When Ca₅MgZn [P4/mmm, No. 123] is calculated with r²SCAN, the energy above hull is 68 meV/atom, the cohesive energy is 1.98 eV/atom, the states at Fermi level is 0.65 per eV per atom, the unenhanced Sommerfeld coefficient is 10.78 mJ/(mol K²) and the density is 1.98 g/cm³.
When NiAl₁₄ [P4₂/mnm, No. 136] is calculated with r²SCAN, the energy above hull is 107 meV/atom, the cohesive energy is 3.67 eV/atom, the states at Fermi level is 0.40 per eV per atom, the unenhanced Sommerfeld coefficient is 14.0 mJ/(mol K²) and the density is 3.10 g/cm³.
When Cu₃RhF₈ [C222, No. 21] is calculated with r²SCAN, the energy above hull is 128 meV/atom, the cohesive energy is 3.66 eV/atom, the states at Fermi level is 0.23 per eV per atom, the unenhanced Sommerfeld coefficient is 6.6 mJ/(mol K²) and the density is 4.72 g/cm³.
When Sc₄SbS₃ [P6₃/mmc, No. 194] is calculated with r²SCAN, the energy above hull is 38 meV/atom, the cohesive energy is 5.28 eV/atom, the states at Fermi level is 0.55 per eV per atom, the unenhanced Sommerfeld coefficient is 10.40 mJ/(mol K²), the density is 4.26 g/cm³ and the formation energy with spin-orbit coupling is -1.840 eV/atom.
We ran r²SCAN on CaAuIn [P6₃/mmc, No. 194] and found that its energy above hull is 43 meV/atom, its cohesive energy is 3.36 eV/atom, its states at Fermi level is 0.42 per eV per atom, its unenhanced Sommerfeld coefficient is 2.94 mJ/(mol K²), its density is 8.22 g/cm³ and its formation energy with spin-orbit coupling is -0.739 eV/atom.
We ran r²SCAN on La₁₂Cu₅Bi [Immm, No. 71] and found that its energy above hull is 48 meV/atom, its cohesive energy is 4.03 eV/atom, its states at Fermi level is 0.90 per eV per atom, its unenhanced Sommerfeld coefficient is 38.2 mJ/(mol K²), its density is 6.71 g/cm³ and its formation energy with spin-orbit coupling is -0.197 eV/atom.
When WIr₃ [Pmmn, No. 59] is calculated with r²SCAN, the energy above hull is 28 meV/atom, the cohesive energy is 7.67 eV/atom, the states at Fermi level is 0.53 per eV per atom, the unenhanced Sommerfeld coefficient is 4.96 mJ/(mol K²), the density is 21.8 g/cm³ and the formation energy with spin-orbit coupling is -0.333 eV/atom.
We ran r²SCAN on diiron silicide (Fe2Si) [P6̄2m, No. 189] and found that its energy above hull is 14 meV/atom, its cohesive energy is 4.89 eV/atom, its states at Fermi level is 0.42 per eV per atom, its unenhanced Sommerfeld coefficient is 2.97 mJ/(mol K²) and its density is 6.71 g/cm³. In the lab, Fe2Si (phase not stated) shows a density of 7 g/cm³.
When CaPdIn₄ [Cmcm, No. 63] is calculated with r²SCAN, the energy above hull is 11 meV/atom, the cohesive energy is 3.16 eV/atom, the states at Fermi level is 0.32 per eV per atom, the unenhanced Sommerfeld coefficient is 4.50 mJ/(mol K²) and the density is 7.10 g/cm³.
We ran r²SCAN on ScFeCoP2 [I-4m2] and found that its energy above hull is 37 meV/atom, its cohesive energy is 4.94 eV/atom, its states at Fermi level is 0.45 per eV per atom, its unenhanced Sommerfeld coefficient is 5.25 mJ/(mol K²) and its density is 5.89 g/cm³.
When Pt7Au [Fm-3m] is calculated with r²SCAN, the energy above hull is 32 meV/atom, the cohesive energy is 5.37 eV/atom, the states at Fermi level is 1.45 per eV per atom, the unenhanced Sommerfeld coefficient is 27.28 mJ/(mol K²), the density is 20.89 g/cm³ and the formation energy with spin-orbit coupling is 0.010 eV/atom.
When Tm₃Cu₄Sn₄ [Immm, No. 71] is calculated with r²SCAN (remark: 4f levels left out), the energy above hull is 27 meV/atom, the states at Fermi level is 0.19 per eV per atom, the unenhanced Sommerfeld coefficient is 5.1 mJ/(mol K²), the density is 9.35 g/cm³ and the formation energy with spin-orbit coupling is -0.527 eV/atom.